Simulation summary

r2SCAN gives Co2N4Sr5 (space group No. 130) (T = 300 K) a cutoff frequency for 50% of the phonon heat transport in 100 nm grains of 49 cm⁻¹ and a cutoff frequency for 90% of the phonon heat transport in 100 nm grains of 129 cm⁻¹.
r2SCAN+rVV10 predicts that C22H18CdN8O8 (space group No. 2) has an E above hull of 347 meV per atom, a cohesive energy of 4.98 eV/atom and a ρ_calc of 1.93 g/cm3.
r2SCAN+rVV10 gives Pd(111) on top of paratellurite-type TeO2(100) (remark: this method failed its lab check) an interface separation energy of 1.03 J m⁻², an interfacial work of adhesion (bounded above by 2γ of the metal) of 1.03 J m⁻² and a θ_c of 117 degrees.
r2SCAN gives cubic CdF2 an E above hull of 0.0 meV per atom, a cohesive energy of 3.44 eV/atom and a ρ_calc of 6.39 g/cm3. Experiment gives it a cohesive energy of 3.32 eV per atom (heats of formation) and a density of 6.33 g/cm³ (298 K).
r2SCAN predicts that Ir3PdSi4Sr2 (space group No. 115) has an intraband plasma frequency of 3.85 eV, an RMS Fermi velocity of 4.06 ×10⁵ m/s, a ρ_0 × λ of 14.7 ×10⁻¹⁶ Ω m², a ħω_p,min of 1.84 eV, a maximum Drude plasma frequency of 4.53 eV and a resistivity × MFP along the best axis of 10.9 ×10⁻¹⁶ Ω m².
r2SCAN gives the BiCs2F6Rb(1 0 0) surface (space group No. 225) (outermost layer F, subsurface 2 Cs, from the bulk band edges) a surface electron affinity of 0.39 eV.
SevenNet-0 (machine-learned potential) gives Ba2Hf3O8 (space group No. 12) a B_0 of 95 GPa.
HSE06 predicts that Sc2MoGa5 (space group I4mm) (remark: doubtful: it includes the strain energy of another functional's geometry) has a ΔE_f of -0.43 eV/atom.
r2SCAN gives Ca2Ni2Al3 (space group C2/m) a (ρλ)_max (worst transport axis) of 24.9 ×10⁻¹⁶ Ω m².
r2SCAN gives Al2EuS4 (space group No. 66) (T = 300 K) a median free path ℓ of the phonons that carry heat of 16 nm, a median heat-carrier speed of 2.7 km s⁻¹ and a median relaxation time τ of the heat carriers of 5.5 ps.
r2SCAN gives Rb2NiBr5 (space group I4mm) a lowest optical-branch frequency at the BZ center (negative for an imaginary mode) of 29.10 cm⁻¹.
r2SCAN gives Cu5La2Pt (space group No. 63) an absorptive part of the interband relative permittivity at 0.5 eV of 92, an absorptive part of the interband relative permittivity at 0.75 eV of 57, an absorptive part of the interband relative permittivity at 1 eV of 42, an absorptive part of the interband relative permittivity at 1.25 eV of 30, an absorptive part of the interband relative permittivity at 1.5 eV of 20 and an absorptive part of the interband relative permittivity at 2 eV of 13.